Computed values

compound; symmetry; system; method; nuclear quadrupole splitting of Ir [mm/s]
cubic Ba2Sr6IrPd; Fm-3m; Mössbauer signal from 193Ir nuclei; DFT (r2SCAN); 0.00